Task: estimate the r²SCAN+U result for Ba3PbFe2O9 in P-3m1.
Answer: barium 5d density of states at the Fermi energy per eV per barium atom 0.002, lead 6s density of states at the Fermi energy per eV per lead atom 0.006, lead 6p density of states at the Fermi energy per eV per lead atom 0.015, iron 3d density of states at the Fermi energy per eV per iron atom 0.12 and oxygen 2p density of states at the Fermi energy per eV per oxygen atom 0.18

Q: What does r2SCAN meta-GGA give for ScHfAu6 in C2/m?
A: The scandium 3d density of states at the Fermi energy per eV per scandium atom is 0.74, the hafnium 5d density of states at the Fermi energy per eV per hafnium atom is 0.86 and the gold 5d density of states at the Fermi energy per eV per gold atom is 0.081.

Task: estimate the r²SCAN+rVV10 result for TlMo3Se3 in P63/m.
Answer: thallium 6s density of states at the Fermi energy per eV per thallium atom 0.00, thallium 6p density of states at the Fermi energy per eV per thallium atom 0.005, molybdenum 4d density of states at the Fermi energy per eV per molybdenum atom 0.030 and selenium 4p density of states at the Fermi energy per eV per selenium atom 0.004

Q: What does r2SCAN meta-GGA give for SrAuSn2 in P21/m?
A: The strontium 4d density of states at the Fermi energy per eV per strontium atom is 0.26, the gold 5d density of states at the Fermi energy per eV per gold atom is 0.087, the tin 5s density of states at the Fermi energy per eV per tin atom is 0.054 and the tin 5p density of states at the Fermi energy per eV per tin atom is 0.32.

Q: What does r2SCAN meta-GGA give for SrHg3 in P63/mmc?
A: The strontium 4d density of states at the Fermi energy per eV per strontium atom is 0.79 and the mercury 5d density of states at the Fermi energy per eV per mercury atom is 0.010.

Q: What does r2SCAN meta-GGA give for Sr4Pt3Ga in Pmm2?
A: The strontium 4d density of states at the Fermi energy per eV per strontium atom is 0.27, the platinum 5d density of states at the Fermi energy per eV per platinum atom is 0.13, the gallium 4s density of states at the Fermi energy per eV per gallium atom is 0.026 and the gallium 4p density of states at the Fermi energy per eV per gallium atom is 0.72.

Task: estimate the r²SCAN+rVV10 result for Hf3Te4 in C2/m.
Answer: hafnium 5d density of states at the Fermi energy per eV per hafnium atom 0.76, tellurium 5s density of states at the Fermi energy per eV per tellurium atom 0.005 and tellurium 5p density of states at the Fermi energy per eV per tellurium atom 0.099

Q: What does r2SCAN meta-GGA give for quaternary Heusler TaFeCoAl?
A: The tantalum 5d density of states at the Fermi energy per eV per tantalum atom is 0.22, the iron 3d density of states at the Fermi energy per eV per iron atom is 0.30, the cobalt 3d density of states at the Fermi energy per eV per cobalt atom is 0.28 and the aluminum 3p density of states at the Fermi energy per eV per aluminum atom is 0.14.

Task: estimate the r2SCAN meta-GGA result for ErMn6Sn6 in P6/mmm.
Answer: erbium 5d density of states at the Fermi energy per eV per erbium atom 0.55, manganese 3d density of states at the Fermi energy per eV per manganese atom 0.66, tin 5s density of states at the Fermi energy per eV per tin atom 0.024 and tin 5p density of states at the Fermi energy per eV per tin atom 0.26

Task: estimate the r2SCAN meta-GGA result for SrIrZnSn in R3m.
Answer: strontium 4d density of states at the Fermi energy per eV per strontium atom 0.18, iridium 5d density of states at the Fermi energy per eV per iridium atom 0.32, zinc 3d density of states at the Fermi energy per eV per zinc atom 0.010, tin 5s density of states at the Fermi energy per eV per tin atom 0.023 and tin 5p density of states at the Fermi energy per eV per tin atom 0.30

Task: estimate the r2SCAN meta-GGA result for ScHf2Rh4Zn in R-3m.
Answer: scandium 3d density of states at the Fermi energy per eV per scandium atom 0.33, hafnium 5d density of states at the Fermi energy per eV per hafnium atom 0.50, rhodium 4d density of states at the Fermi energy per eV per rhodium atom 0.57 and zinc 3d density of states at the Fermi energy per eV per zinc atom 0.006

Q: What does r2SCAN meta-GGA give for Y4Fe4In in C2/m?
A: The yttrium 4d density of states at the Fermi energy per eV per yttrium atom is 0.64, the iron 3d density of states at the Fermi energy per eV per iron atom is 0.68, the indium 5s density of states at the Fermi energy per eV per indium atom is 0.023 and the indium 5p density of states at the Fermi energy per eV per indium atom is 0.42.